DFT results

At the DFT-r2SCAN level, tetragonal CdHg4S4Te in I-4m2, No. 119 shows a cell volume of 552.9 Å³ and a number of formula units Z of 2.
According to DFT-r2SCAN, orthorhombic O4PSc in Cmcm, No. 63 has a cell volume of 283.3 Å³ and a number of formula units Z of 4.
According to DFT-PBEsol, rhombohedral Cs2O8Se2Sr in R-3m, No. 166 has a cell volume (hexagonal axes) of 684.5 Å³ and a number of formula units Z of 3.
According to DFT-PBE, Ba2FeTaO6 in P4/mmm (remark: not the ground state) has a cell volume (10 atoms) of 137.6 Å³.
According to r2SCAN+U, rhombohedral Fe2MnO6Tc in R3, No. 146 has a cell volume (hexagonal axes, Z = 3) of 327.0 Å³.
According to DFT-PBEsol, Heusler Fe2GaV has a cell volume of 179.8 Å³ and a number of formula units Z of 4.
According to vdW-DF-C09, cubic CaSi2 in Fm-3m, No. 225 has a cell volume of 284.0 Å³ and a number of atoms in the cell of 12.
According to PET-OMat-S (machine-learned potential), orthorhombic Al3Ir2La in Cmcm, No. 63 has a cell volume (24 atoms) of 446.6 Å³.
According to DFT-r2SCAN, hexagonal InPtSc in P-62m, No. 189 has a cell volume of 174.6 Å³ and a number of formula units Z of 3.
At the r2SCAN+U level, orthorhombic BiCrO3 in Cmcm, No. 63 shows a cell volume (Z = 4) of 237.8 Å³.
According to DFT-r2SCAN, trigonal Ga2NiSe4 in P-3m1, No. 164 has a cell volume of 163.0 Å³ and a number of formula units Z of 1.
According to r2SCAN+rVV10, orthorhombic K2PtSb2 in Cmmm, No. 65 has a cell volume of 319.4 Å³ and a number of atoms in the cell of 10.